First-principles data

In1 O3 Ti1 in P-3
functional: r2SCAN+U
volume of the conventional unit cell: 277.2 Å³
number of atoms in the cell: 20

F6 Re1 Sr1 in R-3
functional: r2SCAN
volume of the conventional unit cell (hexagonal axes): 492.0 Å³
number of atoms in the cell: 24